Computed values

1. Al2Te6Zn3 [R3, rhombohedral]: r2SCAN with spin–orbit coupling S (undoped, τ ∝ 1/DOS, 900 K) 481 μV K⁻¹
2. potassium pentasulfide (K2S5) [P212121, orthorhombic]: r2SCAN with spin–orbit coupling S (undoped, τ ∝ 1/DOS, 900 K) -874 μV K⁻¹
3. Sr2Mg2As3 [C2/m]: HSE06 with spin–orbit coupling S (undoped, τ ∝ 1/DOS, 600 K) 66 μV K⁻¹, S (undoped, τ ∝ 1/DOS, 900 K) 82 μV K⁻¹
4. inverse spinel zinc orthostannate [Imma, orthorhombic]: r2SCAN with spin–orbit coupling S (undoped, τ ∝ 1/DOS, 900 K) -840 μV K⁻¹
5. BiSbTe2S [R3m]: r2SCAN with spin–orbit coupling (remark: The undoped crystal's own electrons and holes change the coefficient by 10 μV/K or more up to 10¹⁸ per cm³ at 300 K, up to 10¹⁹ at 600 K and up to 10²⁰ at 900 K, and the second set's often at heavier doping and lower temperature too. Those values hang on the gap, and on giving electrons and holes the same relaxation time. r2SCAN usually makes a gap too narrow. HSE06 gives these bands a gap of 0.05 eV) S (undoped, τ ∝ 1/DOS, 900 K) -71 μV K⁻¹
6. As4Ca3Ge2 [P21/c, monoclinic]: r2SCAN with spin–orbit coupling (remark: The undoped crystal's own electrons and holes change the coefficient by 10 μV/K or more up to 10¹⁸ per cm³ at 900 K, and the second set's often at heavier doping and lower temperature too. Those values hang on the gap, and on giving electrons and holes the same relaxation time. r2SCAN usually makes a gap too narrow. In the DFT code and without spin-orbit coupling, HSE06 gives these bands a gap of 1.22 eV) S (undoped, τ ∝ 1/DOS, 600 K) 382 μV K⁻¹, S (undoped, τ ∝ 1/DOS, 900 K) 184 μV K⁻¹
7. KO2Tl [R-3m, rhombohedral]: r2SCAN with spin–orbit coupling (remark: The undoped crystal's own electrons and holes change the coefficient by 10 μV/K or more up to 10¹⁸ per cm³ at 900 K, and the second set's often at heavier doping and lower temperature too. Those values hang on the gap, and on giving electrons and holes the same relaxation time. r2SCAN usually makes a gap too narrow. HSE06 gives these bands a gap of 2.04 eV) S (undoped, τ ∝ 1/DOS, 900 K) -658 μV K⁻¹
8. vacancy-ordered double perovskite cesium hexaiodoplatinate: r2SCAN with spin–orbit coupling (remark: The undoped crystal's own electrons and holes change the coefficient by 10 μV/K or more up to 10¹⁹ per cm³ at 600 K and up to 10²⁰ at 900 K, and the second set's often at heavier doping and lower temperature too. Those values, of which some even have their sign reversed, hang on the gap, and on giving electrons and holes the same relaxation time. r2SCAN usually makes a gap too narrow. HSE06 gives these bands a gap of 1.04 eV) S (undoped, τ ∝ 1/DOS, 300 K) -742 μV K⁻¹, S (undoped, τ ∝ 1/DOS, 600 K) -431 μV K⁻¹, S (undoped, τ ∝ 1/DOS, 900 K) -312 μV K⁻¹
9. AlGeS [R-3m]: r2SCAN with spin–orbit coupling (remark: The undoped crystal's own electrons and holes change the coefficient by 10 μV/K or more up to 10¹⁸ per cm³ at 600 K and up to 10¹⁹ at 900 K, and the second set's often at heavier doping and lower temperature too. Those values hang on the gap, and on giving electrons and holes the same relaxation time. r2SCAN usually makes a gap too narrow. HSE06 gives these bands a gap of 0.78 eV) S (undoped, τ ∝ 1/DOS, 300 K) 754 μV K⁻¹, S (undoped, τ ∝ 1/DOS, 600 K) 374 μV K⁻¹, S (undoped, τ ∝ 1/DOS, 900 K) 257 μV K⁻¹